Formula	Space group	System	Theory	Result
monoclinic WO$_3$	P2$_1$/c	(001) face, on: cation	r2SCAN+U	H$_2$O adsorption energy at a metal or metalloid cation site -0.99 eV; NH$_3$ adsorption energy at a metal or metalloid cation site -1.28 eV; H$_2$O adsorption energy minus NH$_3$ adsorption energy on a metal/metalloid cation 0.29 eV
Cs2Pt(BrO3)6	R-3	(10-11) surface	r2SCAN	H$_2$O adsorption energy at a metal or metalloid cation site -0.52 eV; CO adsorption energy at a metal or metalloid cation site -0.13 eV; CO adsorption energy minus H$_2$O adsorption energy on a metal/metalloid cation 0.39 eV